First-principles data

Q: What does r2SCAN+SOC give for tetragonal ZnBeTe2 [I-42d]?
A: The volume of the conventional unit cell is 406.9 Å³ and the number of formula units Z is 4.

Task: estimate the DFT (PBEsol) result for trigonal Ga3Pt2 [P-3m1].
Answer: unit-cell volume 81.37 Å³ and number of formula units Z 1